First-principles data

LaRuSi2 (Cmcm, no. 63) by PBEsol+DMFT -> linear specific heat coefficient γ 4.504 mJ/(mol K²)
SrFeGe (P4/nmm, no. 129) by r2SCAN -> ΔE_hull 160 meV/atom, atomization energy per atom 3.77 eV/atom, density of states at the Fermi energy 0.05 per eV per atom, band-structure Sommerfeld coefficient γ_band 0.33 mJ/(mol K²), crystal density 5.26 g cm⁻³
ScZrN (P3m1) by r2SCAN -> ΔE_hull 101 meV/atom, atomization energy per atom 6.20 eV/atom, density of states at the Fermi energy 0.53 per eV per atom, band-structure Sommerfeld coefficient γ_band 3.72 mJ/(mol K²), crystal density 5.12 g cm⁻³
Ba2MgZn (Fm-3m, no. 225) by r2SCAN -> ΔE_hull 73 meV/atom, atomization energy per atom 1.88 eV/atom, density of states at the Fermi energy 0.73 per eV per atom, band-structure Sommerfeld coefficient γ_band 6.88 mJ/(mol K²), crystal density 3.98 g cm⁻³
LaCo6Zn6 (Immm, no. 71) by r2SCAN -> ΔE_hull 66 meV/atom, atomization energy per atom 3.28 eV/atom, density of states at the Fermi energy 0.36 per eV per atom, band-structure Sommerfeld coefficient γ_band 11.0 mJ/(mol K²), crystal density 8.08 g cm⁻³
CaV2O4 (C222_1, no. 20) by harmonic phonons (r2SCAN+U, with PBEsol+U's Born charges) -> ratio of upper to lower edge of the lowest phonon band gap (r2SCAN+U, 1 if no gap) 1, zero-point vibrational energy (ZPVE) calculated with r2SCAN+U 68.3 meV/atom, r2SCAN+U vibrational entropy S_vib at 298 K 113.4 J/(mol K), phonon heat capacity at 298 K in the harmonic approximation (r2SCAN+U) 133.0 J/(mol K)
YPd4Zn8 (I4/mmm, no. 139) by r2SCAN -> ΔE_hull 59 meV/atom, atomization energy per atom 2.95 eV/atom, density of states at the Fermi energy 0.44 per eV per atom, band-structure Sommerfeld coefficient γ_band 13.4 mJ/(mol K²), crystal density 8.45 g cm⁻³
ErTiSi (P4/nmm, no. 129) by PBEsol+DMFT -> linear specific heat coefficient γ 8.028 mJ/(mol K²)
orthorhombic perovskite calcium zirconium trioxide (CaZrO3) by r2SCAN, quasi-harmonic to first order, at constant pressure, with the electrons' part, if any -> r2SCAN-calculated heat capacity Cp at 300 K 102.0 J/(mol K); vs measured: heat capacity = 23.88 cal/(mol K) (298 K)
Zr2Ti4C3S3 (C2/c) by r2SCAN -> ΔE_hull 39 meV/atom, atomization energy per atom 6.58 eV/atom, density of states at the Fermi energy 0.23 per eV per atom, band-structure Sommerfeld coefficient γ_band 6.5 mJ/(mol K²), crystal density 5.17 g cm⁻³
Ta3Nb2CrC6 (P3m1, no. 156), -4.5% uniaxial strain along [1-100], other dimensions held by PBEsol+DMFT -> linear specific heat coefficient γ 30.61 mJ/(mol K²)
NbW2Al (Immm) by PBEsol+DMFT -> linear specific heat coefficient γ 8.160 mJ/(mol K²)